When MoPtS2Se2 in P-6m2, hexagonal is calculated with HSE06+D3(BJ), the theoretical E_gap is 0.0 eV. We ran Boltzmann equation in PET-OMat, on a structure that the potential relaxed and DFT didn't on Cu3CdFeGaTa2O12 in P-1, triclinic (temperature: 300) and found that its off-diagonal fraction κOD/κL at 300 K (phonon Boltzmann transport, MLFF) is 27.47 %, its relative weight of the four-phonon channel in the scattering of phonons that carry heat, from MLIP-based Boltzmann transport at 300 K is 15.7 %, its phonon mean free path at which the normalized cumulative κL reaches 0.5 (BTE with an MLFF, T = 300 K) is 3.6 nm, its aa component of the lattice thermal conductivity tensor at 300 K (phonon Boltzmann equation, ML interatomic potential) is 2.29 W m-1 K-1, its lattice thermal conductivity along the b axis at 300 K from the Boltzmann transport equation with a machine-learning potential is 2.35 W m-1 K-1 and its κL,c(300 K) from MLIP + phonon BTE is 2.33 W m-1 K-1. When Y2Rh5InSi2 in P4/mbm is calculated with r2SCAN meta-GGA, the cell volume per atom is 17 Å3/atom. When AcGe2 (10-11) in P6/mmm, hexagonal is calculated with r²SCAN+rVV10, the specific surface energy is 0.7 J/m². We ran r2SCAN meta-GGA on Y6MgIn5 (010) in Cmmm, orthorhombic (terminated by Y2In over In) and found that its specific surface energy is 0.9 J/m². When Cs2LiAlCl6 in Fm-3m, cubic (at 1 GPa) is calculated with rev-vdW-DF2, the cell volume per atom is 25 Å3/atom. When TlCuCoCl4 in I-4, tetragonal is calculated with r²SCAN+U+rVV10, the Curie temperature is 4.5 K, the mean-field ordering temperature is 5.9 K, the Weiss temperature θW is 5.9 K, the total magnon bandwidth W_mag is 2.2 meV, the spin stiffness D is 6.3 meV Å² and the exchange constant A is 0.04 pJ/m. We ran HSE06 hybrid DFT on C substituting for N (site 6 of 7) in In4Ga3N7 in Cm (1 in 21) and found that its substitution energy is 3.4 eV. When TiCrN in P4/nmm, tetragonal is calculated with r2SCAN meta-GGA (remark: without LO-TO splitting), the ω_max(Γ) is 629 cm^-1. We ran HSE06+SOC on electrons in stibioclaudetite (SbAsO3) in P21/c and found that its maximum PF/τ at 300 K is 8.2 ×10¹⁰ W/(m K² s), its maximum PF/τ at 600 K is 19 ×10¹⁰ W/(m K² s) and its maximum PF/τ at 900 K is 27 ×10¹⁰ W/(m K² s). We ran r²SCAN+U on Sr2MnO4 in P21/c, monoclinic and found that its C44 is 36.6 GPa, its C55 is 35.8 GPa, its C66 is 20.8 GPa, its C15 is -14.5 GPa, its C25 is 0.5 GPa and its C35 is -2.6 GPa. We ran r²SCAN with HSE06 band edges on the point defect Ti(Ta) in monoclinic LaTaO4 in P21/c, monoclinic (in the growth that favours it most) and found that its defect formation energy at mid-gap is 0.31 eV.